Formula & Symmetry & Method & Remark & k at 589 nm \\
\hline
In$_5$GaAs$_3$Sb$_3$ & Pmm2, orthorhombic & DFT-PBEsol & doubtful & 1.618 \\